Formula; Space group; Functional; Result
Al8Ta3Y; R3m; DFT-HSE06; "unit cell volume (hexagonal axes) 598.9 Å³; number of formula units Z 3"
OTi6; P-31m; DFT-HSE06; "unit cell volume (7 atoms) 105.3 Å³; volume per atom 15.04 Å³"